DFT results

Compound & Symmetry & Theory & Result \\
\hline
monoclinic Cu$_2$CdIn$_2$Se$_5$ & #8 & r²SCAN+rVV10 & vibrational entropy (50 K) 71 J/(mol K); vibrational entropy (100 K) 168 J/(mol K); vibrational entropy (200 K) 312 J/(mol K); vibrational entropy (298 K) 405 J/(mol K); vibrational entropy (600 K) 576 J/(mol K); vibrational entropy (1000 K) 702 J/(mol K) \\
KHf2Se4 & Cmcm & r²SCAN+rVV10, harmonic, at constant volume & harmonic heat capacity at 298 K by r2SCAN 168.0 J/(mol K) \\
monoclinic CuInF$_5$ & #15 & r2SCAN meta-GGA & isochoric heat capacity (50 K) 34.3 J/(mol K); isochoric heat capacity (100 K) 79.1 J/(mol K); isochoric heat capacity (200 K) 128.1 J/(mol K); isochoric heat capacity (298 K) 149.1 J/(mol K); isochoric heat capacity (600 K) 167.3 J/(mol K); isochoric heat capacity (1000 K) 171.5 J/(mol K) \\
monoclinic CoNi$_2$Se$_4$ & #12 & PBEsol+DMFT & electronic heat capacity coefficient γ 13.608 mJ/(mol K²) \\
monoclinic La$_6$Ir$_2$SeS$_3$ & #12 & r²SCAN+rVV10 & energy above hull 29 meV/atom; cohesive energy 6.21 eV/atom; states at Fermi level 0.57 per eV per atom; unenhanced Sommerfeld coefficient 16.2 mJ/(mol K²); density 7.25 g/cm³; formation energy with spin-orbit coupling -1.822 eV/atom \\
VCr2Si & P42/mmc & r2SCAN meta-GGA & energy above hull 35 meV/atom; cohesive energy 4.39 eV/atom; states at Fermi level 0.61 per eV per atom; unenhanced Sommerfeld coefficient 5.76 mJ/(mol K²); density 6.48 g/cm³ \\
triclinic MoOI$_2$Cl$_2$ & #1 & PBEsol+DMFT & electronic heat capacity coefficient γ 0.840 mJ/(mol K²) \\
orthorhombic W$_3$Fe & #65 & r2SCAN meta-GGA & energy above hull 110 meV/atom; cohesive energy 7.03 eV/atom; states at Fermi level 0.49 per eV per atom; unenhanced Sommerfeld coefficient 4.64 mJ/(mol K²); density 16.86 g/cm³; formation energy with spin-orbit coupling 0.117 eV/atom \\